Task: estimate the r²SCAN result for Sn₂Ni₂₁P₆ [Fm3̄m, no. 225].
Answer: mean Bader basin volume (Ni) 10.9 Å³, mean Bader basin volume (Sn) 16.9 Å³ and mean Bader basin volume (P) 11.9 Å³

Q: What does r²SCAN give for Hf3V8Mo [P3m1]?
A: The mean Bader basin volume (Hf) is 15.6 Å³, the mean Bader basin volume (V) is 14.9 Å³ and the mean Bader basin volume (Mo) is 21.0 Å³.

Task: estimate the r2SCAN+rVV10 result for K2ThSnS4 [P2/m].
Answer: mean Bader basin volume (K) 21.2 Å³, mean Bader basin volume (Th) 21.3 Å³, mean Bader basin volume (Sn) 23.2 Å³ and mean Bader basin volume (S) 33.5 Å³

Q: What does r2SCAN+rVV10 give for RbAl2Br8 [C2/m]?
A: The mean Bader basin volume (Rb) is 29.1 Å³, the mean Bader basin volume (Al) is 5.3 Å³ and the mean Bader basin volume (Br) is 40.0 Å³.

Q: What does r2SCAN+rVV10 give for C24H30CdN4O10S2 [C2]?
A: The mean Bader basin volume (N) is 15.6 Å³, the mean Bader basin volume (H) is 5.7 Å³, the mean Bader basin volume (Cd) is 14.8 Å³, the mean Bader basin volume (C) is 9.1 Å³, the mean Bader basin volume (O) is 16.7 Å³ and the mean Bader basin volume (S) is 5.7 Å³.

Task: estimate the r2SCAN+rVV10 result for PaPtKTe₃ [Cmcm, no. 63].
Answer: mean Bader basin volume (K) 21.2 Å³, mean Bader basin volume (Pt) 25.1 Å³, mean Bader basin volume (Pa) 21.2 Å³ and mean Bader basin volume (Te) 38.2 Å³

Q: What does r2SCAN+U give for Au₃Co₄YO₁₂ [Im3̄, no. 204]?
A: The mean Bader basin volume (Y) is 11.2 Å³, the mean Bader basin volume (Co) is 7.2 Å³, the mean Bader basin volume (Au) is 14.3 Å³ and the mean Bader basin volume (O) is 9.4 Å³.

Task: estimate the r²SCAN result for ZnNi₉Zr₂ [P4/mmm, no. 123].
Answer: mean Bader basin volume (Zr) 11.9 Å³, mean Bader basin volume (Ni) 12.5 Å³ and mean Bader basin volume (Zn) 10.7 Å³